1. K2Mg(CO3)2 (space group R-3m): r²SCAN volume per atom 12 Å3/atom
2. AgO (space group P21/c), holes in the valence band: HSE06 + SOC thermoelectric power at 900 K and a carrier density of 1e+18 cm⁻³ -114 μV/K, thermoelectric power at 900 K and a carrier density of 1e+19 cm⁻³ 414 μV/K, thermoelectric power at 900 K and a carrier density of 1e+20 cm⁻³ 413 μV/K, thermoelectric power at 900 K and a carrier density of 1e+21 cm⁻³ 221 μV/K
3. PaCu2In (space group Fm-3m): anisotropic Eliashberg theory in r2SCAN anisotropic Eliashberg T_c (r2SCAN) 0.0 K
4. Zr3Mn2Al (space group P4/mmm): r²SCAN minimum zirconium–manganese bond distance d_min 2.95 Å, minimum zirconium–aluminum bond distance d_min 2.98 Å